Task: estimate the HSE06 hybrid DFT result for Cr substituting for Pd in PdTe2 [P-3m1] (1 in 9).
Answer: substitution energy E_sub 0.13 eV

Q: What does r2SCAN meta-GGA give for the 237Np Mössbauer spectrum of K2PtNpO6 [I4/mmm]?
A: The δ_IS (Np, rel. to NpAl2) is -69 mm/s.

Task: estimate the r2SCAN meta-GGA result for Hf5CN4 [R-3m].
Answer: plasma energy 7.38 eV, Fermi-surface rms average of v_F 9.47 ×10⁵ m/s, ρ_0 × λ 8.99 ×10⁻¹⁶ Ω m², plasma frequency along the direction where it is lowest 6.86 eV, highest plasma frequency ω_p in any direction 7.63 eV and ρλ product along the best axis 8.44 ×10⁻¹⁶ Ω m²

Task: estimate the HSE06 hybrid DFT result for migration of the Ti_Ga–V_Ga pair in Ga2O3 (β-phase, -2 charge state) (remark: r2SCAN's value in the smaller cell, where this and the later corrections are taken, differs from the larger cell's by 0.23 eV; this method missed its lab check).
Answer: [0 1 0] migration barrier 2.56 eV

Q: What does r2SCAN meta-GGA give for KScSeS [R3m]?
A: The electron effective mass for density of states calculations is 2.0 m_e, the CB effective density of states at 300 K is 7.2e+19 cm⁻³, the energy difference between the first and second conduction bands is 1.37 eV, the hole effective mass m_h* is 0.68 m_e, the density of states effective mass of holes is 1.5 m_e and the effective density of states for holes at T = 300 K is 4.5e+19 cm⁻³.

Q: What does r2SCAN+rVV10 give for Si0.19C0.42H0.39 glass (ρ = 1.984 g/cm³) (remark: a learned potential made the glass; this method failed its lab check; its conductivities tend to be low)?
A: The Allen–Feldman κ at 100 K is 0.288 W/(m K), the Allen–Feldman κ at 150 K is 0.431 W/(m K), the Allen–Feldman κ at 200 K is 0.536 W/(m K), the Allen–Feldman κ at 250 K is 0.614 W/(m K), the Allen–Feldman κ at 400 K is 0.746 W/(m K) and the Allen–Feldman κ at 500 K is 0.790 W/(m K).

Q: What does r2SCAN meta-GGA give for Pd9Ga2Sb [P4/mmm]?
A: The unscreened free-electron (Drude) plasma energy is 3.27 eV, the unscreened plasma energy (minimum over polarisation directions) is 3.12 eV, the localised surface plasmon Q factor (−ε_1/ε_2) for 633 nm light is 0.25, the solar absorptance α_s (opaque) is 36 %, the luminous transmittance of a 10 nm thick film is 15 % and the width of the energy range where the principal components of Re ε differ in sign is 0.00 eV.

Task: estimate the r2SCAN+U result for SrV3O7 [Pnma].
Answer: E_hull 10 meV atom⁻¹ and density 3.88 g cm⁻³

Task: estimate the r2SCAN + spin-orbit coupling result for conduction electrons in AsSe2 [C2/m] (remark: The undoped crystal's own electrons and holes change the coefficient by 10 μV/K or more up to 10¹⁹ per cm³ at 900 K, and the second set's often at heavier doping and lower temperature too. Those values hang on the gap, and on giving electrons and holes the same relaxation time. r2SCAN usually makes a gap too narrow. HSE06 gives these bands a gap of 1.08 eV).
Answer: thermopower at 300 K for a doping level of 1e+18 cm⁻³ -404 uV/K, thermopower at 300 K for a doping level of 1e+19 cm⁻³ -214 uV/K, thermopower at 300 K for a doping level of 1e+20 cm⁻³ -73 uV/K and thermopower at 300 K for a doping level of 1e+21 cm⁻³ -38 uV/K

Q: What does r2SCAN meta-GGA give for SrGeOS2 [P212121]?
A: The S 3p electron count per atom (filled states) is 4.9 and the occupied S 3p band center relative to the valence band maximum is -1.17 eV.

Task: estimate the MS1 result for Cu4Cd2SiGeS8 [Amm2].
Answer: computed bandgap energy 0.99 eV

Q: What does r2SCAN meta-GGA give for KLa(CO3)2 [C2/c]?
A: The conduction-band effective mass is 3.50 m_e.

Q: What does r2SCAN+U give for Cu2Ge3O8 [C2/m]?
A: The average spin moment per Cu atom including induced moments is 1 Bohr magnetons.

Q: What does r2SCAN meta-GGA give for MnFeGe [P-3m1]?
A: The orientation-averaged linear expansion coefficient α(300 K) is 19.1 ×10⁻⁶ K⁻¹, the mean linear CTE at 300 K (full QHA) is 22.0 ×10⁻⁶ K⁻¹, the electronic contribution to the CTE is -0.1 ×10⁻⁶ K⁻¹, the Gruneisen constant at 300 K is 1.66, the thermal pressure coefficient at 300 K is 4.9 MPa/K and the volumetric expansion from zero-point vibrations relative to the static lattice is 0.72 % of volume.

Q: What does r2SCAN meta-GGA give for CaLa3Ag2 [Pmc21]?
A: The principal EFG component V_zz at the Ca site is -0.39 ×10²¹ V/m², the Ca-site field-gradient asymmetry parameter is 0.90, the magnitude of e²qQ/h at the Ca site is 0.387 MHz and the highest NQR transition frequency for Ca is 0.076 MHz.

Q: What does r2SCAN meta-GGA give for Sc8Te4Se3S [R-3m]?
A: The average net Bader charge per Sc atom is 1.54 e, the average net Bader charge per Te atom is -1.35 e, the average net Bader charge per Se atom is -1.62 e and the average net Bader charge per S atom is -2.03 e.

Q: What does r2SCAN meta-GGA give for La4YIn5 [P4/mmm]?
A: The plasma energy is 2.96 eV, the Fermi-surface rms average of v_F is 5.00 ×10⁵ m/s, the ρ_0 × λ is 34.9 ×10⁻¹⁶ Ω m², the plasma frequency along the direction where it is lowest is 2.32 eV, the highest plasma frequency ω_p in any direction is 3.23 eV and the ρλ product along the best axis is 29.1 ×10⁻¹⁶ Ω m².

Task: estimate the r2SCAN meta-GGA result for FePd8Zn2 [Immm].
Answer: formation energy -0.25 eV atom⁻¹

Task: estimate the DFT (PBEsol) result for the (100) surface plane of CoMnS3 [P21/m] (22.6 Å thin film).
Answer: workfunction 5.48 eV

Q: What does HSE06 hybrid DFT give for CuScOS [P2221]?
A: The computed direct band gap is 2.66 eV and the computed E_g (with SOC) is 2.54 eV.

Task: estimate the v2-sregTM result for NaAgF6 [R-3] (+1% axial strain in the [1-100] direction).
Answer: computed bandgap energy 1.81 eV

Q: What does r2SCAN+rVV10 with HSE06 band edges give for S on N's site in C10H8N6Se2Zn [Cmce] (site 8f at 0 0.1 0.86)?
A: The no. of unpaired e⁻ (charge +1) is 0.00, the no. of unpaired e⁻ (charge 0) is 1 and the no. of unpaired e⁻ (charge -1) is 0.00.

Q: What does PBEsol+DMFT give for Ag2MnSnS4 [I-42m]?
A: The long-time d-shell moment in the paramagnet (maximum over sites) is 4.766 Bohr magnetons and the max. d-shell μ_inst is 4.792 Bohr magnetons.

Q: What does r2SCAN meta-GGA give for Y4RhInGe4 [C2/m]?
A: The Y 4d contribution to N(E_F) in states per eV per Y atom is 0.45, the Rh 4d contribution to N(E_F) in states per eV per Rh atom is 0.30, the In 5s contribution to N(E_F) in states per eV per In atom is 0.020, the In 5p contribution to N(E_F) in states per eV per In atom is 0.14, the Ge 4s contribution to N(E_F) in states per eV per Ge atom is 0.010 and the Ge 4p contribution to N(E_F) in states per eV per Ge atom is 0.12.